- CoNi2Cu [I4/mmm]: r2SCAN (remark: another spin order may be lower) magnetic moment 3.27 μB/formula unit